Calculated properties

crystal	space group	system	experiment	theory	result
MoPd2Zn	#123	-	-	r2SCAN	energy above the convex hull 96 meV/atom; cohesive energy (E_coh) 4.09 eV per atom; DOS at EF 0.38 per eV per atom; unrenormalized Sommerfeld coefficient γ0 3.60 mJ/(mol K²); ρ 10.75 g/cc
rock-salt ScSb	Fm-3m	-	-	r²SCAN, quasi-harmonic to first order, at constant pressure, with the electrons' part, if any	heat capacity at constant pressure at 300 K (r2SCAN) 48.4 J/(mol K)
MnB4	Pnnm	-0.75% uniaxial strain along [001]	-	PBEsol+DMFT	Sommerfeld coefficient γ 8.320 mJ/(mol K²)
vanadium monocarbide (VC)	#194	wurtzite-type initial configuration	VC (Fm-3m): Sommerfeld coefficient = 3.14 mJ/(mol K²) (nearly stoichiometric composition)	PBEsol+DMFT	Sommerfeld coefficient γ 4.004 mJ/(mol K²)